Task: estimate the r2SCAN + spin-orbit coupling result for electron transport in Sn2SrO3 (#54).
Answer: (PF/τ)_max (300 K) 10 ×10¹⁰ W/(m K² s), (PF/τ)_max (600 K) 24 ×10¹⁰ W/(m K² s) and (PF/τ)_max (900 K) 35 ×10¹⁰ W/(m K² s)

Q: What does DFT (r2SCAN) give for AuBiO2 (#11)?
A: The energy above the hull (EAH) is 49 meV atom⁻¹, the atomisation energy per atom is 3.66 eV per atom, the volumetric mass density is 10.37 g/cm3 and the E_form (SOC) is -0.699 eV per atom.

Task: estimate the DFT (r2SCAN) result for NdPS4 (#142).
Answer: B0 40 GPa

Q: What does PET-OMAD-S (machine-learned potential) give for Y3PAs2 (#139)?
A: The heat of formation is -1.6 eV per atom.

Q: What does DFT (r2SCAN) give for GaNiCoV (#119)?
A: The Re εr at 633 nm wavelength is 24 and the ε2 at 633 nm is 31.

Q: What does DFT (r2SCAN) give for ZnBaSi (#194)?
A: The phonon energy at which the cumulative resistivity at 77 K reaches 50% of its total is 12 meV.

Q: What does hybrid DFT (HSE06) give for HgCaF5 (#15)?
A: The calculated band gap is 1.3 eV.

Task: estimate the r2SCAN+rVV10 with HSE06 band edges result for a Bi monovacancy in anti-Ruddlesden–Popper Bi2Ca4O.
Answer: ZPL energy for electron capture by the +2 charge state 1.04 eV, dFC (electron capture, initial charge state +2) 0.32 eV, ⟨ħω⟩ (e⁻ capture, initial q = +2) 25 meV, lower-bound estimate of the Huang–Rhys parameter S for electron trapping in charge state +2 12.8, classical nonradiative multiphonon (NMP) barrier for electron capture in charge state +2 0.40 eV and emission peak energy for radiative electron capture in charge state +2 0.72 eV

Q: What does GLLB-SC give for cesium dichlorobromide (#194) (+3% biaxial strain in the (0001) plane) (remark: doubtful)?
A: The hole eff. mass (directional harmonic avg.) is 2.859 m_0.

Q: What does DFT (r2SCAN) give for BiCuMg14 (#187)?
A: The interband contribution to ε2 at 3 eV is 5.0 and the interband contribution to ε2 at 5 eV is 1.1.

Task: estimate the DFT (r2SCAN) result for Ti2P2O9 (#14) (-1.6% uniaxial strain along [010]) (remark: doubtful).
Answer: conduction-band effective mass 5.63 m_0

Q: What does DFT (r2SCAN) give for Ti4BBi2 (#87)?
A: The fractional change in magnetic moment per fractional change in volume is 2.58 and the bulk modulus is 84.7 GPa.